Calculations on manganese(III) sulphate [R-3] (T = 600 K) with r2SCAN+U yield a κ_lat (grain size 100 nm) of 1.1 W m-1 K-1 and a ρc_v of 2.76 MJ/(m³ K).

With r2SCAN, we obtain for B4N2PAs [P3m1] a formation energy per atom of -0.10 eV per atom.

Calculations on BaSrAmSbO6 [P-1] with r2SCAN yield an effective mass of electrons at an angle of 11° to the crystallographic b axis of 5.2 m_0, a conduction-band effective mass at 11° from the normal to the (001) plane of 10 m_0 and an electron effective mass me* at 2° from a of 14 m_0.

Calculations on alpha-VIr [Cmmm] with r2SCAN+SOC yield a formation energy per atom of -0.60 eV per atom.